Formula & Space group & System & Theory & Result \\
\hline
Ag$_{12}$In$_{3}$Sn & P4/mmm, No. 123 & - & r2SCAN meta-GGA & energy above the ground-state hull 23 meV/atom; cohesive energy per atom 2.83 eV per atom; DOS at E$_{F}$ 0.29 per eV per atom; unrenormalised electronic heat capacity coefficient 11.0 mJ/(mol K²); density 9.88 g/cm³; formation energy with SOC -0.020 eV per atom \\
CaNi$_{2}$Cu$_{3}$ & P6/mmm, No. 191 & - & r2SCAN meta-GGA & energy above the ground-state hull 24 meV/atom; cohesive energy per atom 3.93 eV per atom; DOS at E$_{F}$ 0.45 per eV per atom; unrenormalised electronic heat capacity coefficient 6.36 mJ/(mol K²); density 6.87 g/cm³ \\
ZrCoSi & Pnma, No. 62 & - & r2SCAN meta-GGA & heat capacity at constant volume (50 K) 10.8 J/(mol K); heat capacity at constant volume (100 K) 34.8 J/(mol K); heat capacity at constant volume (200 K) 58.5 J/(mol K); heat capacity at constant volume (298 K) 66.6 J/(mol K); heat capacity at constant volume (600 K) 72.6 J/(mol K); heat capacity at constant volume (1000 K) 74.1 J/(mol K) \\
Am$_{6}$HfO$_{12}$ & R$\bar{3}$, No. 148 & - & r2SCAN meta-GGA & energy above the ground-state hull 0.0 meV/atom; cohesive energy per atom 6.18 eV per atom; DOS at E$_{F}$ 0.55 per eV per atom; unrenormalised electronic heat capacity coefficient 24.7 mJ/(mol K²); density 10.98 g/cm³; formation energy with SOC -3.399 eV per atom \\
BaAg2SiSe2S2 & C2 & - & r²SCAN+rVV10 & heat capacity at constant volume (50 K) 83.2 J/(mol K); heat capacity at constant volume (100 K) 132.0 J/(mol K); heat capacity at constant volume (200 K) 170.4 J/(mol K); heat capacity at constant volume (298 K) 184.0 J/(mol K); heat capacity at constant volume (600 K) 195.2 J/(mol K); heat capacity at constant volume (1000 K) 197.6 J/(mol K) \\
Cu$_{3}$AuAl$_{2}$ & I4$_{1}$/amd, No. 141 & - & r2SCAN meta-GGA & energy above the ground-state hull 31 meV/atom; cohesive energy per atom 3.96 eV per atom; DOS at E$_{F}$ 0.19 per eV per atom; unrenormalised electronic heat capacity coefficient 2.70 mJ/(mol K²); density 9.11 g/cm³; formation energy with SOC -0.254 eV per atom \\
Co$_{2}$GaGe & Fm$\bar{3}$m, No. 225 & +0.75% uniaxial strain along [111] & PBEsol+DMFT & Sommerfeld coefficient γ 26.676 mJ/(mol K²) \\
Ni6GaGe & P4/mmm & - & r2SCAN meta-GGA & energy above the ground-state hull 0.0 meV/atom; cohesive energy per atom 4.59 eV per atom; DOS at E$_{F}$ 0.63 per eV per atom; unrenormalised electronic heat capacity coefficient 12.00 mJ/(mol K²); density 9.29 g/cm³ \\